DFT results

When interfacial In occupying Ge or Si lattice sites in the SiO<sub>2</sub>/Si<sub>0.5</sub>Ge<sub>0.5</sub>(001) heterostructure (2D concentration of 1.62×10¹⁴ atoms per cm²) is calculated with DFT-HSE06 (remark: an idealized interface; this method failed its lab check), the segregation energy from bulk Si<sub>0.5</sub>Ge<sub>0.5</sub> is -0.21 eV.
When substitutional P at the SiO<sub>2</sub>/Si(001) interface, Si site, abrupt interface model (2D concentration of 1.69×10¹⁴ atoms per cm²) is calculated with DFT-HSE06 (remark: an idealized interface; this method failed its lab check), the interface segregation energy E<sub>seg</sub> with respect to bulk Si is -0.19 eV.
When substitutional Al on the Ga/In site at the TiN(001)/In<sub>0.5</sub>Ga<sub>0.5</sub>As(001) interface (2D concentration of 1.44×10¹⁴ atoms per cm²) is calculated with DFT-r2SCAN (remark: an idealized interface; this method failed its lab check on Si and Ge), the segregation energy from bulk In<sub>0.5</sub>Ga<sub>0.5</sub>As is -0.10 eV.